Formula & Space group & Method & Result \\
\hline
Co$_4$GeSi$_3$ & P2$_1$, no. 4 & GFN1-xTB (tight binding) & unit cell volume 202.8 Å³; number of formula units Z 2 \\
HfZrSeTe3 & Cm & r²SCAN+D3(BJ) & unit cell volume (12 atoms) 356.3 Å³; volume per atom 29.70 Å³ \\
Zr$_2$N$_2$Po & P4$_2$/nmc, no. 137 & r²SCANh & unit cell volume (Z = 2) 202.0 Å³ \\
RuMo$_2$B$_2$ & Pnnm, no. 58 & DFT-r2SCAN & unit cell volume 220.4 Å³; number of formula units Z 4 \\
double perovskite Cs2NaFeCl6 & Fm-3m & PBE+D3 & unit cell volume (40 atoms) 1107 Å³ \\
CrAlO$_3$ & R$\bar{3}$, no. 148 & DFT-r2SCAN & unit cell volume (hexagonal axes) 272.4 Å³; number of formula units Z 6; volume per atom 9.080 Å³ \\
Ni$_2$PtFe & Pmmm, no. 47 & DFT-PBEsol & unit cell volume 47.72 Å³; number of formula units Z 1 \\
NaScMg2Hf2 & No. 187 & r²SCAN+rVV10 & unit cell volume 143.0 Å³; number of formula units Z 1; volume per atom 23.83 Å³ \\
LaSc15In16S48 & P1 & HSE06+D3 & unit cell volume 1810 Å³; number of formula units Z 1 \\
NiK$_2$P$_2$ & Cmcm, no. 63 & DFT-r2SCAN & unit cell volume 488.0 Å³; number of formula units Z 4 \\
BaNd2CuO5 & No. 127 & DFT-r2SCAN & unit cell volume (18 atoms) 263.2 Å³ \\
CeLi$_2$Se$_2$S & Cmmm, no. 65 & DFT-r2SCAN & unit cell volume (12 atoms) 286.9 Å³ \\